DFT results

r²SCAN+rVV10 predicts that IrSnTe4 in C2/m, monoclinic has a ρλ product along the least favorable axis of 37.7 ×10⁻¹⁶ Ω m².

DFT-r2SCAN gives Cu4Si4Ta5 in I4/m, tetragonal a ρλ product along the least favorable axis of 31.7 ×10⁻¹⁶ Ω m².

DFT-r2SCAN predicts that Ru5AlSi4 in P4/mmm has a ρλ product along the least favorable axis of 22.2 ×10⁻¹⁶ Ω m².

DFT-r2SCAN gives Al3Au4GaSr2 in P-4m2, tetragonal a ρλ product along the least favorable axis of 35.7 ×10⁻¹⁶ Ω m².

DFT-r2SCAN gives Ga4IrSr2Zn3 in P-4m2, tetragonal a ρλ product along the least favorable axis of 40.9 ×10⁻¹⁶ Ω m².

DFT-r2SCAN gives In2MgPd2 in P4/mbm, tetragonal a ρλ product along the least favorable axis of 22.7 ×10⁻¹⁶ Ω m².

DFT-r2SCAN gives AlBa2PPd6 in R-3m, rhombohedral a ρλ product along the least favorable axis of 589 ×10⁻¹⁶ Ω m².

DFT-r2SCAN predicts that Sr2PtRhN2 in Pmmm has a ρλ product along the least favorable axis of 249 ×10⁻¹⁶ Ω m².

r²SCAN+U predicts that CrO4Ti in P2_1/c, monoclinic has a ρλ product along the least favorable axis of 656 ×10⁻¹⁶ Ω m² and a degree of spin polarization of the current of 100 %.

DFT-r2SCAN predicts that BiCa2Pd5 in I4mm, tetragonal has a ρλ product along the least favorable axis of 16.9 ×10⁻¹⁶ Ω m².

DFT-r2SCAN predicts that GeMgRu in I4mm, tetragonal has a ρλ product along the least favorable axis of 99.7 ×10⁻¹⁶ Ω m².

DFT-r2SCAN predicts that Ca3P4Pd4 in Immm, orthorhombic has a ρλ product along the least favorable axis of 23.1 ×10⁻¹⁶ Ω m².